DFT results

Q: What does r2SCAN+rVV10 give for PbGaBrCl₄ in C2/m?
A: The unit cell volume is 931.6 Å³ and the number of atoms in the cell is 28.

Q: What does r2SCAN+rVV10 give for SrAs in R-3m?
A: The unit cell volume (hexagonal axes, Z = 27) is 1650 Å³.

Q: What does r2SCAN meta-GGA give for CaAg10Ga2 in Fmmm?
A: The unit cell volume is 958.9 Å³ and the number of atoms in the cell is 52.

Task: estimate the B3PW91 result for BeSnPAs in Cc.
Answer: unit cell volume (Z = 4) 336.1 Å³ and volume per atom 21.01 Å³

Task: estimate the HSE06 hybrid DFT result for TlCaPb₂SnV₃O₁₂ in P1̄.
Answer: unit cell volume (Z = 2) 719.2 Å³

Task: estimate the PET-OMat-S (machine-learned potential) result for MnGa₂SnO₆ in P6̄m2.
Answer: unit cell volume 120.1 Å³ and number of formula units Z 1

Q: What does r2SCAN meta-GGA give for HfReC₂ in P6₃/mmc?
A: The unit cell volume is 88.48 Å³, the number of atoms in the cell is 8 and the volume per atom is 11.06 Å³.

Task: estimate the r2SCAN meta-GGA result for Cs2AgInI6 in Fm-3m.
Answer: unit cell volume (40 atoms) 1688 Å³

Q: What does DFT (PBEsol) give for LiBa₂CuP₂ in P6̄m2?
A: The unit cell volume (6 atoms) is 140.2 Å³ and the volume per atom is 23.37 Å³.

Task: estimate the r2SCAN+U result for BFN in Fm3̄m.
Answer: unit cell volume (40 atoms) 535.2 Å³ and volume per atom 13.38 Å³

Q: What does r2SCAN meta-GGA give for AlSiCN in P3m1?
A: The unit cell volume (Z = 1) is 41.48 Å³.

Q: What does r2SCAN meta-GGA give for NaAgO₂ in C2/m?
A: The unit cell volume (Z = 2) is 103.3 Å³ and the volume per atom is 12.91 Å³.

Task: estimate the GAM result for La₂AlSi₂ in Immm.
Answer: unit cell volume 211.3 Å³ and number of formula units Z 2

Task: estimate the DFT (PBEsol) result for Li₂BaTe₂ in P3̄m1.
Answer: unit cell volume (Z = 1) 151.3 Å³

Task: estimate the r2SCAN meta-GGA result for Zn₃InN₃ in P2/m.
Answer: unit cell volume (Z = 2) 180.6 Å³

Q: What does DFT (PBEsol) give for In₃Hf₄O₁₂ in R3?
A: The unit cell volume (hexagonal axes, 57 atoms) is 699.4 Å³ and the volume per atom is 12.27 Å³.

Q: What does MACE-MPA-0 (machine-learned potential) give for Ba₂PbPdO₄ in I4/mmm?
A: The unit cell volume (16 atoms) is 291.0 Å³ and the volume per atom is 18.19 Å³.

Q: What does r2SCAN+rVV10 give for Li₃ScBi₂ in I4̄2d?
A: The unit cell volume is 610.6 Å³ and the number of formula units Z is 4.

Q: What does r2SCAN meta-GGA give for Sc₅Ni₂Bi in I4/mcm?
A: The unit cell volume is 662.4 Å³ and the number of formula units Z is 4.

Task: estimate the DFT (PBEsol) result for Ag₂CuSnTe₄ in Aem2.
Answer: unit cell volume (32 atoms) 956.6 Å³

Q: What does r2SCANh give for SrMgCdP₂ in P3m1?
A: The unit cell volume is 117.3 Å³ and the number of formula units Z is 1.

Task: estimate the r2SCAN meta-GGA result for Rb2MoWCl12 in R-3m.
Answer: unit cell volume (hexagonal axes, 48 atoms) 1356 Å³

Q: What does rigid-ion Morse (force field) give for Ti₃SiO₈ in Cmmm?
A: The unit cell volume is 237.9 Å³ and the number of atoms in the cell is 24.

Task: estimate the r2SCAN+SOC result for Ti₃Sn in Pm3̄m.
Answer: unit cell volume (4 atoms) 71.63 Å³

Q: What does rVV10 give for TiSn₃S₈ in P2/m?
A: The unit cell volume (12 atoms) is 272.7 Å³.

Q: What does r2SCAN meta-GGA give for BaP₃ in P2₁/c?
A: The unit cell volume is 405.7 Å³, the number of atoms in the cell is 16 and the volume per atom is 25.36 Å³.

Task: estimate the r2SCAN meta-GGA result for Ba₄NiAu in C2/c.
Answer: unit cell volume 973.9 Å³ and number of formula units Z 4

Task: estimate the r2SCAN meta-GGA result for ZrPtSi in Pnma.
Answer: unit cell volume 196.2 Å³ and number of atoms in the cell 12

Q: What does r2SCAN meta-GGA give for Sc5RhZn4 in P4/mmm?
A: The unit cell volume (Z = 1) is 180.7 Å³.

Q: What does r2SCAN meta-GGA give for barium selenate in I4₁/a?
A: The unit cell volume (24 atoms) is 381.4 Å³ and the volume per atom is 15.89 Å³.

Task: estimate the SevenNet-l3i5 (machine-learned potential) result for PbPdSe₂O₆ in C2/c.
Answer: unit cell volume 668.8 Å³ and number of atoms in the cell 40

Q: What does GFN1-xTB (tight binding) give for InGaN2 in P3m1?
A: The unit cell volume is 179.4 Å³ and the number of formula units Z is 3.